Computed values

r2SCAN+rVV10 run on MgTe (space group F-43m) finished: D_calc = 3.77 g cm⁻³, energy relative to competing phases = -494 meV/atom, crystal binding energy relative to isolated atoms = 3.18 eV/atom; vs experimental value: MgTe (phase not stated): cohesive energy 571 kJ/mol (heats of formation); MgTe (wurtzite, P63mc): density 3.85 g/cm³
r²SCAN run on LaKTe2 (space group R-3m) finished: D_calc = 4.58 g cm⁻³, energy relative to competing phases = -110 meV/atom, crystal binding energy relative to isolated atoms = 4.10 eV/atom
r²SCAN run on GaMgSrNaSe4 (space group I-4) finished: D_calc = 4.13 g cm⁻³, crystal binding energy relative to isolated atoms = 3.62 eV/atom
r²SCAN run on Ta3Nb2Ir15 (space group R-3m) finished: D_calc = 20.24 g cm⁻³, energy relative to competing phases = 1 meV/atom, crystal binding energy relative to isolated atoms = 7.90 eV/atom, DOS at EF = 0.31 per eV per atom
r2SCAN+U run on ordered CoIn0.5Al0.5O3 (space group Pnma), spin-unpolarized finished: D_calc = 6.33 g cm⁻³
r²SCAN run on Ga2ZnMoGe (space group C2/m) finished: D_calc = 6.26 g cm⁻³, crystal binding energy relative to isolated atoms = 3.38 eV/atom, DOS at EF = 0.038 per eV per atom
r²SCAN run on V2B3 (space group Cmcm) finished: D_calc = 5.42 g cm⁻³, energy relative to competing phases = 2 meV/atom, crystal binding energy relative to isolated atoms = 6.43 eV/atom, DOS at EF = 0.39 per eV per atom
r²SCAN run on InMo3N5 (space group Pmm2) finished: D_calc = 7.66 g cm⁻³, energy relative to competing phases = 63 meV/atom, crystal binding energy relative to isolated atoms = 5.20 eV/atom, DOS at EF = 0.23 per eV per atom
r2SCAN+rVV10 run on GeSb4S7 (space group P-3m1) finished: D_calc = 4.61 g cm⁻³, energy relative to competing phases = 87 meV/atom, crystal binding energy relative to isolated atoms = 3.30 eV/atom
r2SCAN+rVV10 run on Nb3Se4S2 (space group P3m1) finished: D_calc = 5.48 g cm⁻³
r²SCAN run on Hf19C12Te5 (space group P-62m) finished: D_calc = 12.13 g cm⁻³, energy relative to competing phases = 70 meV/atom, crystal binding energy relative to isolated atoms = 7.13 eV/atom, DOS at EF = 0.20 per eV per atom
r²SCAN run on WNbSrO6 (space group Pnma) finished: D_calc = 6.39 g cm⁻³, energy relative to competing phases = 44 meV/atom, crystal binding energy relative to isolated atoms = 6.53 eV/atom, DOS at EF = 0.12 per eV per atom
r²SCAN run on MoK3Te4 (space group I-43m) finished: D_calc = 3.908 g cm⁻³, ⟨dNN⟩ = 2.920 Å, lattice parameter a = 8.504 Å, average Te-site bond length (first coordination sphere) = 2.587 Å
r²SCAN run on Ti7B3 (space group P6_3/mcm) finished: D_calc = 4.67 g cm⁻³, energy relative to competing phases = 272 meV/atom, crystal binding energy relative to isolated atoms = 5.40 eV/atom, DOS at EF = 0.59 per eV per atom
r²SCAN run on ordered TaMo0.5W0.5C (space group P3m1) finished: D_calc = 14.04 g cm⁻³, ⟨dNN⟩ = 2.143 Å, lattice parameter a = 3.086 Å, unit-cell edge length c = 9.549 Å, average distance from the Mo site to its 3 nearest neighbors = 2.131 Å
r2SCAN+U run on V2HfPbO8 (space group P-1) finished: D_calc = 7.11 g cm⁻³
r2SCAN+rVV10 run on amorphous Hf55Al25Si13Ti7 oxide (remark: a learned potential made the glass) finished: material density = 6.857 g cm⁻³, elastic modulus (E) = 134.154 GPa, mean cation coordination number = 5.570, average bond distance = 1.989 Å, formation energy relative to the pure elements = -3.463 eV/atom
r²SCAN run on Ni2Zn3Ge (space group Fd-3m) finished: D_calc = 8.25 g cm⁻³, energy relative to competing phases = 13 meV/atom, crystal binding energy relative to isolated atoms = 3.14 eV/atom, DOS at EF = 0.32 per eV per atom; vs experimental value: density 7.96 g/cm³ (Ni2SiZn3 type, X-ray density, X-ray diffraction)
GGA-PBEsol run on IrCrCaGe2 (space group I-4m2) finished: D_calc = 8.124 g cm⁻³, ⟨dNN⟩ = 2.591 Å, lattice parameter a = 4.066 Å, unit-cell edge length c = 10.62 Å, average distance from the Cr site to its 4 nearest neighbors = 2.451 Å
r²SCAN run on PtPd4Fe4 (space group I4/mmm) finished: D_calc = 11.2 g cm⁻³
r²SCAN run on InCuSeS (space group Pmm2), 1/1 SL finished: D_calc = 5.260 g cm⁻³, ⟨dNN⟩ = 2.389 Å, lattice parameter a = 4.014 Å, lattice parameter b = 4.032 Å, unit-cell edge length c = 5.645 Å, mean interatomic distance between sulfur and its 4 nearest neighbouring atoms = 2.406 Å
r²SCAN run on Pt3NiCs5 (space group P-62m) finished: D_calc = 6.00 g cm⁻³, crystal binding energy relative to isolated atoms = 2.68 eV/atom
r2SCAN+rVV10 run on non-crystalline P-doped SiO2 (21 cation % P) (remark: a learned potential made the glass) finished: material density = 2.37 g cm⁻³
r²SCAN run on Fe5Co4Al (space group P4/mmm) finished: D_calc = 7.87 g cm⁻³, energy relative to competing phases = 14 meV/atom, crystal binding energy relative to isolated atoms = 4.82 eV/atom, DOS at EF = 0.32 per eV per atom
r²SCAN run on AgAs2 (space group P2_1/c) finished: D_calc = 6.24 g cm⁻³, crystal binding energy relative to isolated atoms = 2.83 eV/atom
HSE run on InKS2 (space group P3m1) finished: D_calc = 3.455 g cm⁻³, ⟨dNN⟩ = 2.744 Å, lattice parameter a = 3.920 Å, unit-cell edge length c = 7.874 Å, average distance from the K site to its 4 nearest neighbors = 3.042 Å
r2SCAN+U run on CaWF6 (space group R-3) (remark: elastically unstable) finished: D_calc = 4.23 g cm⁻³
r2SCAN+D3(BJ) run on WSSe (space group P3m1) finished: D_calc = 8.486 g cm⁻³, ⟨dNN⟩ = 2.462 Å, lattice parameter a = 3.234 Å, unit-cell edge length c = 19.11 Å, average distance from the W site to its 6 nearest neighbors = 2.469 Å
a learned potential run on non-crystalline germanium-silicon-antimony-selenium (34 at.% Ge, 14 at.% Si, 9 at.% Sb and 43 at.% Se) finished: mass density ρm = 4.312 g cm⁻³, number of atoms per unit volume = 35.309 atoms/nm³, mean coordination number = 3.089
r²SCAN run on amorphous Zr52Pt34Fe14 (remark: a learned potential made the glass) finished: material density = 10.742 g cm⁻³, mean coordination number = 12.09, average bond distance = 2.984 Å, formation energy relative to the pure elements = -0.665 eV/atom
HSE06+D3 run on GeH4 (space group I-43m) finished: D_calc = 1.619 g cm⁻³, ⟨dNN⟩ = 1.523 Å, average distance from the Ge site to its 4 nearest neighbors = 1.523 Å